{"formula": "SmAg4In3 intermetallic", "sg": "Im-3m", "xc": "r²SCAN", "volume of the unit cell [Å³]": 348.0, "number of formula units Z": 2}
{"formula": "palladium silicide", "sg": "Fm-3m", "xc": "GGA-PBEsol", "volume of the unit cell (Z = 4) [Å³]": 181.1, "volume per atom [Å³]": 15.09}
{"formula": "hafnium titanium niobium nitride (HfTi2NbN4)", "sg": "Pmm2", "xc": "GGA-PBEsol", "volume of the unit cell (Z = 1) [Å³]": 81.98}
{"formula": "Sn2Ge2STe3", "sg": "Cm", "xc": "LDA", "volume of the unit cell [Å³]": 419.7, "number of formula units Z": 2, "volume per atom [Å³]": 26.23}
{"formula": "WAu intermetallic", "sg": "Pm-3m", "xc": "GGA-PBE", "volume of the unit cell (2 atoms) [Å³]": 33.74, "volume per atom [Å³]": 16.87}
{"formula": "SnGeSi2O8", "sg": "Immm", "xc": "PBE+U", "volume of the unit cell [Å³]": 234.1, "number of formula units Z": 2, "volume per atom [Å³]": 9.756}
{"formula": "NiPt2Co intermetallic", "sg": "P4/mmm", "xc": "EAM (force field)", "volume of the unit cell (Z = 1) [Å³]": 51.00}
{"formula": "Mo4Ru2NiAl9 intermetallic", "sg": "P4mm", "xc": "BEEF-vdW", "volume of the unit cell (Z = 1) [Å³]": 237.0}
{"formula": "YLuZr intermetallic", "sg": "P3m1", "xc": "HSE", "volume of the unit cell (3 atoms) [Å³]": 86.04, "volume per atom [Å³]": 28.68}
{"formula": "SnSi", "sg": "I-4m2", "xc": "GFN1-xTB (tight binding)", "volume of the unit cell [Å³]": 75.64, "number of atoms in the cell": 4, "volume per atom [Å³]": 18.91}
{"formula": "RbBaSb", "sg": "P63/mmc", "xc": "LDA", "volume of the unit cell [Å³]": 227.9, "number of atoms in the cell": 6}
{"formula": "triplite (manganese(II) phosphate fluoride)", "xc": "r2SCAN+U", "volume of the unit cell (Z = 8) [Å³]": 768.0, "volume per atom [Å³]": 12.00}
{"formula": "Rh7Ga3", "sg": "C2/m", "xc": "GGA-PBE", "volume of the unit cell (Z = 2) [Å³]": 283.4}
{"formula": "rubidium lithium yttrium fluoride (Rb2LiYF6)", "sg": "Fm-3m", "xc": "SevenNet-l3i5 (machine-learned potential)", "volume of the unit cell [Å³]": 660.0, "number of formula units Z": 4}
{"formula": "tricopper silicide", "sg": "P6_3/mmc", "xc": "HSE", "volume of the unit cell [Å³]": 96.32, "number of formula units Z": 2, "volume per atom [Å³]": 12.04}
{"formula": "tantalum niobium nitride (TaNbN2)", "sg": "P-6", "xc": "GGA-PBE", "volume of the unit cell [Å³]": 138.0, "number of formula units Z": 3, "volume per atom [Å³]": 11.50}